Simulation summary

CoRh5 in P-3m1 / DFT (PBEsol) / V/N 13 Å³ per atom